Simulation summary

Formula, Symmetry, Theory, Result
rhombohedral Ba₃Pt, R3̄, r²SCAN, "unit-cell volume (hexagonal axes, 24 atoms) 1253 Å³"
tetragonal CuNi₃Pt₂, P4/mmm, MACE-MPA-0 (machine-learned potential), unit-cell volume (Z = 1) 76.84 Å³
monoclinic AgSe₂Y, C2/m, PET-OMAD-S (machine-learned potential), unit-cell volume 399.4 Å³; number of atoms in the cell 16
tetragonal AuLi₂Pd, I4̄m2, r²SCAN, unit-cell volume (8 atoms) 117.8 Å³
tetragonal In₆MgZr, P4/mmm, PET-MAD-S 1.6 (machine-learned potential), unit-cell volume 183.0 Å³; number of formula units Z 1
β-manganous sulfide, -, optB88-vdW, unit-cell volume (Z = 4) 163.2 Å³
tetragonal BaLaO₅Ti₂, P4/mmm, r²SCAN, unit-cell volume (9 atoms) 121.7 Å³
tetragonal GaSiSrZn₂, I4mm, PBEsol+D3(BJ)+U, unit-cell volume (10 atoms) 181.6 Å³
monoclinic AgBi₃O₆, P2/m, MACE-MPA-0 (machine-learned potential), unit-cell volume (Z = 1) 159.8 Å³; volume per atom 15.98 Å³
orthorhombic Mn₃Sn₂, Pnma, GGA-PBEsol, unit-cell volume (20 atoms) 316.0 Å³
rhombohedral AgZn, R3̄m, GGA-PBE, unit-cell volume (hexagonal axes) 98.43 Å³; number of formula units Z 3; volume per atom 16.40 Å³
rhombohedral Mn₂SSe, R3̄m, HSE, unit-cell volume (hexagonal axes) 227.2 Å³; number of formula units Z 3; volume per atom 18.93 Å³